Calculated properties

- SiGe3 with a Dy2Si2O7 overlayer: dielectric-dependent PBE0 (remark: a learned potential made the glass; this method failed its lab check; 4f levels left out) calculated insulator gap 7.259 eV
- SrCaFeH6 (F-43m, No. 216): HSE06 hybrid DFT electron effective mass 1.25 electron masses
- Zn7CoTe8 (Pmm2, No. 25): Boltzmann equation in r2SCAN+rVV10 mean width of the phonons, as a share of their frequency, at 300 K by the Boltzmann equation in r2SCAN 0.98 %
- BaMgZnV2O8 (Iba2, No. 45): r2SCAN shifted to the HSE06 gap refractive index at long wavelengths 2.02, electronic permittivity 4.09, refractive index at 589 nm 2.07, birefringence at long wavelengths 0.035, birefringence at 589 nm 0.038, Abbe number 28
- Rb2CrSe3 (Cmcm, No. 63): r2SCAN+U largest atomic moment 2.60 μB, magnetisation 0.12 T, size of the spin polarisation at Fermi level 99 %, lead of parallel spins over the best other order 19 meV per magnetic atom
- Er2O2S (P-3m1, No. 164): HSE06 hybrid DFT electronic permittivity 4.56, refractive index 2.14, birefringence 0.013, reflectance below the gap 0.131, electronic polarisability 10.2 Å³ per formula unit
- FeGa2GeO6 (C2/c, No. 15): r2SCAN+U bulk over shear modulus 2.43, longitudinal sound speed 7.11 km/s, transverse sound speed 3.66 km/s, mean sound speed 4.10 km/s, Debye temperature 554 K, minimum lattice thermal conductivity 1.7 W/(m K)
- Sc4SnTe4 (C2/m, No. 12): r2SCAN+rVV10 unscreened plasma energy of free electrons 1.53 eV, least unscreened plasma energy over polarisations 1.39 eV, lowest plasmon 16.03 eV, sunlight absorbed by an opaque piece 59 %, daylight through a 10 nm film 37 %, width of hyperbolic range 0.00 eV
- NiP2O7 (P21, No. 4): r2SCAN+U (remark: signs depend on the cell's orientation) piezoelectric strain coefficient (d34) 5.3 pC/N, piezoelectric strain coefficient (d36) 2.6 pC/N
- CrV3Sb2(PO4)6 (P1): r2SCAN+U mean Bader charge (Cr) 2.00 e, mean Bader charge (V) 2.09 e, mean Bader charge (Sb) 2.10 e, mean Bader charge (P) 3.89 e, mean Bader charge (O) -1.49 e
- Ba2NbO4 (P21/c, No. 14): r2SCAN meta-GGA log moment slope with log volume 0.97, hydrostatic bulk modulus 50.4 GPa
- ordered LaAgAl0.5In0.5Ga2 (Pmm2, No. 25): MACE-MPA-0 (machine-learned potential) formation energy -0.48 eV per atom
- InAs/InAs0.375P0.625 on InAs0.625P0.375(001): HSE06+SOC electron barrier from the first layer into the second 0.291 eV, hole barrier from the first layer into the second 0.260 eV, calculated first layer's gap 0.312 eV, calculated second layer's gap 0.864 eV
- BaHfN2 (P4/nmm, No. 129), hafnium monovacancy, optimal growth conditions for forming the defect: r2SCAN with HSE06 band edges formation energy with Fermi level at valence band top (charge +4) 4.61 eV, formation energy with Fermi level at valence band top (charge +2) 3.85 eV, formation energy with Fermi level at valence band top (charge 0) 5.43 eV, formation energy with Fermi level at valence band top (charge -1) 6.52 eV
- Nb3V/ZrO2 stack: r2SCAN with HSE06 band edges (remark: a learned potential made the glass; doubtful) hole barrier 3.983 eV
- Ti3V2Al3 (Immm, No. 71): r2SCAN meta-GGA states at the Fermi level per eV per atom of its element (Ti 3d) 0.81, states at the Fermi level per eV per atom of its element (V 3d) 0.89, states at the Fermi level per eV per atom of its element (Al 3p) 0.13
- Ba2AgUS5 (Cmc21, No. 36): r2SCAN+rVV10 magnetic moment 0.00 μB per atom
- RbNaS (100) (P4/nmm, No. 129), top layer RbNaS, then RbNaS, from the bulk band edges: r2SCAN+rVV10 surface ionization energy 4.00 eV
- InTiSe2 (R3m, No. 160): r2SCAN meta-GGA field gradient Vzz (In) 11.0 ×10²¹ V/m², field gradient's asymmetry (In) 0.00, quadrupole coupling size (In) 205 MHz, highest NQR line (In) 34.2 MHz, field gradient Vzz (Ti) -2.00 ×10²¹ V/m², field gradient's asymmetry (Ti) 0.00
- HfNi7As2 (I4/mmm, No. 139): r2SCAN meta-GGA plasma frequency 3.32 eV, rms Fermi velocity 3.85 ×10⁵ m/s, resistivity times mean free path 18.7 ×10⁻¹⁶ Ω m², lowest plasma frequency 2.89 eV, highest plasma frequency 3.51 eV, resistivity times mean free path along best axis 16.5 ×10⁻¹⁶ Ω m²
- Co13Rh3 (P-6m2, No. 187): r2SCAN meta-GGA magnetisation 1.73 T, spin polarisation at Fermi level -57 %
- CaPdTe (P63mc, No. 186): r2SCAN meta-GGA colour CIELAB (L*) 73, colour CIELAB (a*) -2, colour CIELAB (b*) 3, colour CIELAB (C*) 3
- NbOCl2 (C2): HSE06 hybrid DFT calculated band gap 1.87 eV
- NiRhTeO6 (P42nm, No. 102), 300 K: r2SCAN+U cubic forces at classical thermal displacements percent of harmonic 14, four phonon percent of heat carrying phonons scattering 3, tunnelling percent of conductivity 1
- PS2 (P21, No. 4): r2SCAN+D3(BJ) volume 22.3 Å³ per atom
- ordered Cs0.5Rb0.5ReO4 (R-3m, No. 166): r2SCAN meta-GGA formation energy -2.03 eV per atom
- Ca2Pd5Zn2Sb (P4/mbm, No. 127): r2SCAN meta-GGA formation energy -0.69 eV per atom
- Ca7Mg2N6 (C2/m, No. 12): r2SCAN meta-GGA vibrational free energy (50 K) 54 meV/atom, vibrational free energy (100 K) 52 meV/atom, vibrational free energy (200 K) 42 meV/atom, vibrational free energy (298 K) 24 meV/atom, vibrational free energy (600 K) -71 meV/atom, vibrational free energy (1000 K) -255 meV/atom
- V4Ru5Si (P4/mmm, No. 123): r2SCAN meta-GGA states at the Fermi level 0.87 per eV per atom
- Mn2TiS4 (Imma, No. 74): r2SCAN meta-GGA mean phonon frequency 203 cm-1, Debye temperature of the mean phonon frequency 389 K, widest phonon gap 18 cm-1, zero point energy 37.7 meV/atom, isochoric specific heat at 298 K 0.557 J/(g K)
- NbNi2Pt8 (C2/m, No. 12): r2SCAN meta-GGA states at Fermi level with spin-orbit coupling 0.97 per eV per atom, cohesive energy with spin-orbit coupling 5.45 eV/atom
- Rb2NpO5 (P4/mmm, No. 123): r2SCAN meta-GGA sizes of spin moments (with spin-orbit coupling, O) 0.00 μB